Computed values

In0.125Ga0.875As0.1875P0.8125/Al0.8125In0.1875P heterojunction (substrate: GaP(001)) | HSE06 with spin–orbit coupling | electron barrier from In0.125Ga0.875As0.1875P0.8125 into Al0.8125In0.1875P -0.459 eV | hole barrier from In0.125Ga0.875As0.1875P0.8125 into Al0.8125In0.1875P 0.605 eV | computed band gap of In0.125Ga0.875As0.1875P0.8125 1.926 eV | computed band gap of Al0.8125In0.1875P 2.072 eV
rubidium hexachloroplatinate (space group Fm-3m, No. 225), n-type conduction | r2SCAN with spin–orbit coupling | Seebeck coefficient α for a doping density of 1e+18/cm³ at room temperature -547 μV K⁻¹ | Seebeck coefficient α for a doping density of 1e+19/cm³ at room temperature -350 μV K⁻¹ | Seebeck coefficient α for a doping density of 1e+20/cm³ at room temperature -166 μV K⁻¹ | Seebeck coefficient α for a doping density of 1e+21/cm³ at room temperature -46 μV K⁻¹
Nb3P2 (space group P4/mbm, No. 127), at the lattice parameters of Nb3B2 | r2SCAN+SOC | computed energy gap 0.0 eV
AlBP2 (space group P3m1, No. 156), at the lattice parameters of GaBP2 | HSE (remark: without LO-TO splitting) | maximum zone-center phonon frequency (no LO-TO splitting) 762 cm⁻¹